At the r²SCAN level, Mo9W2 (C2/m) shows a nearest neighbours (Mo–Mo) of 2.73 Å and a nearest neighbours (W–Mo) of 2.73 Å. According to r²SCAN, Sr2Ag3Zn5 (Ibam) has a width of hyperbolic range of 0.00 eV and a mean interband ε2 from 800 to 2500 nm of 48. At the r²SCAN+rVV10 level, a CdCl2/ZrNI van der Waals heterostructure shows a binding energy of 11.4 meV/Å², a spacing of 3.59 Å and an interface dipole of -0.0292 eV. According to r²SCAN, AgPd12Mg3 (P4/mmm) has a field gradient Vzz (Ag) of 0.29 ×10²¹ V/m² and a field gradient's asymmetry (Ag) of 0.00. According to r²SCAN, PbPuO5 (C2/c) has an energy above hull of 228 meV/atom, a cohesive energy of 4.62 eV/atom, a density of 7.24 g/cm³ and a formation energy with spin-orbit coupling of -1.769 eV/atom. According to SevenNet-l3i5 (machine-learned potential), Ag8Cr (I4/mmm) has a lowest optical phonon at the zone centre (negative if imaginary) of 84.09 cm⁻¹. At the r²SCAN+rVV10 level, Mg2Cd2Te3Se (C2) shows a mean electron effective mass of 0.17 m_e. At the GGA-PBEsol level, Pb6SSe3Te2 (C2/m) (remark: doubtful: the gap is so narrow that the bands may be inverted) shows a mean electron effective mass of 0.12 m_e.